Calculated properties

TaIrPd2 intermetallic in R-3m, #166 was studied in r²SCAN, where its unit-cell volume (hexagonal axes, 36 atoms) equals 542.9 Å³. Within LDA, YPtSb in F-43m is found to have a unit-cell volume (12 atoms) of 271.0 Å³ and a volume per atom of 22.58 Å³.